First-principles data

Task: estimate the LDA result for defect chalcopyrite ZnAl$_2$Se$_4$.
Answer: formation energy -0.8 eV/atom